DFT results

Sc₆Co₂Pt in Immm | r²SCAN | elastic modulus c44 31.3 GPa | elastic modulus c55 36.0 GPa | elastic modulus c66 42.3 GPa